Simulation summary

Co6TiSiGe5 (P6mm) was studied in PET-OMat-S (machine-learned potential), where its unit cell volume equals 166.2 Å³ and its number of atoms in the cell equals 13.
trigonal bismuth iodide (P-3) was studied in PBE+D3(BJ), where its unit cell volume equals 1086 Å³ and its number of atoms in the cell equals 24.
Within GFN1-xTB (tight binding), α-titanium (P63/mmc) is found to have a unit cell volume of 36.45 Å³, a number of atoms in the cell of 2 and a volume per atom of 18.23 Å³.
rhombohedral Cl6NbRb (R-3) was studied in PET-OMAD-S (machine-learned potential), where its unit cell volume (hexagonal axes) equals 665.1 Å³ and its number of formula units Z equals 3.
Within r²SCAN, Ag4TeSe2 (P1) is found to have a unit cell volume of 328.2 Å³ and a number of formula units Z of 2.
trigonal Ag2SeTe3Y2 (P-3m1) was studied in HSE06, where its unit cell volume equals 446.0 Å³ and its number of atoms in the cell equals 16.
Within vdW-DF, rhombohedral CSSc2 (R3m) is found to have a unit cell volume (hexagonal axes) of 191.9 Å³, a number of formula units Z of 3 and a volume per atom of 15.99 Å³.
Within r2SCAN+D4, LaOI (P4/nmm) is found to have a unit cell volume of 160.5 Å³ and a number of formula units Z of 2.
tetragonal Ag4La5Sc4 (I4/m) was studied in r²SCAN, where its unit cell volume (Z = 2) equals 730.1 Å³.
cubic AgMg4Pt3Sb4 (P-43m) was studied in PET-OMAD-S (machine-learned potential), where its unit cell volume equals 252.8 Å³ and its number of formula units Z equals 1.
monoclinic InN8Sc7 (P2/m) was studied in PET-OMat-S (machine-learned potential), where its unit cell volume equals 187.4 Å³ and its number of formula units Z equals 1.
trigonal AgCl6RbSn (P312) was studied in PBEsol, where its unit cell volume (9 atoms) equals 281.7 Å³.
tetragonal Ge2Ru2Th (I4/mmm) was studied in PET-OMat-S (machine-learned potential), where its unit cell volume equals 185.0 Å³, its number of formula units Z equals 2 and its volume per atom equals 18.50 Å³.
Within r²SCAN, orthorhombic HfIrSi (Pnma) is found to have a unit cell volume of 188.3 Å³ and a number of formula units Z of 4.
Within r2SCAN+U, monoclinic MgO4Ti3 (C2/m) is found to have a unit cell volume of 517.9 Å³ and a number of atoms in the cell of 48.
Within r²SCAN, tetragonal BRu2Sn2Sr (P4/mmm) is found to have a unit cell volume (6 atoms) of 114.7 Å³.